At the r2SCAN level, rhombohedral Cl12NiSc7 (space group R-3) shows a hull distance of 0.0 meV per atom, an E_coh per atom of 4.51 eV/atom and a mass per unit volume of 2.88 g/cm^3.

According to r2SCAN, Sr3RhAmO6 (space group R-3c) has a hull distance of 30 meV per atom, an E_coh per atom of 5.38 eV/atom, a mass per unit volume of 7.31 g/cm^3 and an E_form (SOC) of -2.650 eV/atom.

At the r2SCAN+rVV10 level, monoclinic AcAgBr5Tl (space group C2/c) shows a hull distance of 120 meV per atom, an E_coh per atom of 3.53 eV/atom, a mass per unit volume of 5.47 g/cm^3 and an E_form (SOC) of -1.403 eV/atom.

According to r2SCAN, Rb4PtO4 (space group C2/m) has a hull distance of 0.0 meV per atom, an E_coh per atom of 3.45 eV/atom, a mass per unit volume of 5.22 g/cm^3 and an E_form (SOC) of -1.237 eV/atom.

At the r2SCAN+U level, rhombohedral Cl8Co2CsPu (space group R32) shows a hull distance of 74 meV per atom and a mass per unit volume of 3.62 g/cm^3.

At the r2SCAN+rVV10 level, triclinic C6H12N6O10Zn (space group P-1) shows a hull distance of 422 meV per atom, an E_coh per atom of 4.27 eV/atom and a mass per unit volume of 2.07 g/cm^3.

At the r2SCAN+rVV10 level, trigonal CrSSe (space group P-3m1) shows a hull distance of 205 meV per atom, an E_coh per atom of 3.79 eV/atom and a mass per unit volume of 4.83 g/cm^3.

At the r2SCAN level, CuZn2AsO6 (space group C2/c) shows a hull distance of 49 meV per atom, an E_coh per atom of 3.95 eV/atom and a mass per unit volume of 5.81 g/cm^3.

According to r2SCAN+rVV10, orthorhombic SrI2·H2O (space group Pnma) has a hull distance of 0.0 meV per atom, an E_coh per atom of 3.62 eV/atom, a mass per unit volume of 4.45 g/cm^3 and an E_form (SOC) of -1.553 eV/atom. In experiments on SrI2·H2O (Pnma), the formation enthalpy is -212.2 kcal/mol for SrI2(H2O)1 (single crystal, 298 K).

At the r2SCAN level, tetragonal ordered ZnGe0.5Si0.5As2 (space group I-4) shows a hull distance of 0.0 meV per atom, an E_coh per atom of 3.13 eV/atom and a mass per unit volume of 5.01 g/cm^3.

At the r2SCAN+rVV10 level, Cs3NpBr6 (space group P21/c) shows a hull distance of 37 meV per atom, an E_coh per atom of 3.63 eV/atom, a mass per unit volume of 4.28 g/cm^3 and an E_form (SOC) of -1.985 eV/atom.

At the r2SCAN level, monoclinic Gd2O11Ti4 (space group C2/c) shows a hull distance of 0.0 meV per atom, an E_coh per atom of 6.92 eV/atom and a mass per unit volume of 5.61 g/cm^3.

According to r2SCAN+rVV10, monoclinic NiSe2V (space group P2_1/c) has a hull distance of 97 meV per atom, an E_coh per atom of 4.45 eV/atom and a mass per unit volume of 6.10 g/cm^3.

At the r2SCAN level, monoclinic Cs3O7RbV2 (space group C2/m) shows a hull distance of 0.0 meV per atom, an E_coh per atom of 4.94 eV/atom and a mass per unit volume of 4.23 g/cm^3.

At the r2SCAN level, Rb2LiPO4 (space group Cmc21) shows a hull distance of 0.0 meV per atom, an E_coh per atom of 4.68 eV/atom and a mass per unit volume of 3.64 g/cm^3.

According to r2SCAN+U, Na2BaWF8 (space group P-1) has a hull distance of 69 meV per atom and a mass per unit volume of 4.52 g/cm^3.

At the r2SCAN+rVV10 level, CsRbTlCl3 (space group P21/m) shows a hull distance of 42 meV per atom, an E_coh per atom of 3.22 eV/atom, a mass per unit volume of 4.07 g/cm^3 and an E_form (SOC) of -1.876 eV/atom.

At the r2SCAN level, cubic Ba2O6SbYb (space group Fm-3m) shows a hull distance of 0.0 meV per atom, an E_coh per atom of 5.42 eV/atom, a mass per unit volume of 7.51 g/cm^3 and an E_form (SOC) of -2.859 eV/atom.

According to r2SCAN+rVV10, monoclinic BiLa2Rb3Se6 (space group C2/m) has a hull distance of 2 meV per atom, an E_coh per atom of 4.17 eV/atom, a mass per unit volume of 5.11 g/cm^3 and an E_form (SOC) of -1.669 eV/atom.

At the r2SCAN+U+rVV10 level, monoclinic Cl5CuMnRb (space group C2/c) shows a hull distance of 60 meV per atom and a mass per unit volume of 3.12 g/cm^3.

According to r2SCAN+rVV10, hexagonal SSeTlY (space group P-6m2) has a hull distance of 6 meV per atom, an E_coh per atom of 4.78 eV/atom, a mass per unit volume of 6.20 g/cm^3 and an E_form (SOC) of -1.627 eV/atom.

At the r2SCAN+U level, monoclinic ClO3PuTi (space group C2/m) shows a hull distance of 0.0 meV per atom and a mass per unit volume of 6.53 g/cm^3.

At the r2SCAN+rVV10 level, monoclinic TiSe3 (titanium triselenide) (space group P2_1/m) shows a hull distance of 11 meV per atom, an E_coh per atom of 4.22 eV/atom and a mass per unit volume of 5.44 g/cm^3.

At the r2SCAN level, monoclinic K3Mg2S6U (space group C2/m) shows a hull distance of 4 meV per atom, an E_coh per atom of 4.09 eV/atom, a mass per unit volume of 3.46 g/cm^3 and an E_form (SOC) of -1.664 eV/atom.

According to r2SCAN, orthorhombic Cs3H7Os (space group Fmm2) has a hull distance of 0.0 meV per atom, an E_coh per atom of 2.74 eV/atom, a mass per unit volume of 5.06 g/cm^3 and an E_form (SOC) of -0.325 eV/atom.

According to r2SCAN+rVV10, monoclinic Br4Cl2In2Zr (space group C2/m) has a hull distance of 1 meV per atom, an E_coh per atom of 3.60 eV/atom and a mass per unit volume of 4.37 g/cm^3.

At the r2SCAN+rVV10 level, rock-salt strontium sulfide (space group Fm-3m) shows a hull distance of 0.0 meV per atom, an E_coh per atom of 5.00 eV/atom and a mass per unit volume of 3.65 g/cm^3. In the lab, it shows a cohesive energy of 4.65 eV per atom (from formation heats) and a density of 3.643 g/cm³.

At the r2SCAN+U+rVV10 level, cubic CaCl6MnRb2 (space group Fm-3m) shows a hull distance of 10 meV per atom and a mass per unit volume of 2.87 g/cm^3.

At the r2SCAN+rVV10 level, triclinic C18H16CoN6O2S2 (space group P-1) shows a hull distance of 227 meV per atom, an E_coh per atom of 5.02 eV/atom and a mass per unit volume of 1.70 g/cm^3.

According to r2SCAN+U, monoclinic Ac2CeK3O6 (space group C2/m) has a hull distance of 4 meV per atom and a mass per unit volume of 5.75 g/cm^3.

According to r2SCAN, NaZn(SO4)F (space group C2/c) has a hull distance of 0.0 meV per atom, an E_coh per atom of 4.17 eV/atom and a mass per unit volume of 3.65 g/cm^3.

According to r2SCAN, trigonal ordered Ba0.5Ca0.5SO4 (space group P-3m1) has a hull distance of 37 meV per atom, an E_coh per atom of 5.11 eV/atom and a mass per unit volume of 3.21 g/cm^3.